Formula; Theory; Remark; Calculated slab gap [eV]
a-SiO2/predominantly crystalline HfO2 with an oxide dipole layer of Ga; r²SCAN with HSE06's opening; a learned potential made the glass; 4.835
amorphous SiO2/largely crystalline HfO2 with an oxide layer of 10.9×10¹⁴ cations/cm², of which 50% are Be and 50% are V; r²SCAN with HSE06's opening; "a learned potential made the glass; this method failed its lab check"; 2.968